Computed values

strained cells' levels (r2SCAN, without spin-orbit coupling) predicts that SnSi2Te6 in C2/c (temperature: 300, bands: hse06, carriers: holes, doping: 19) has a holes' deformation potential of 2.0 eV.
strained cells' levels (r2SCAN, without spin-orbit coupling) predicts that wurtz-stannite Ag2CdGeS4 (temperature: 900, bands: hse06, carriers: holes, doping: 19) has a holes' deformation potential of 2.6 eV.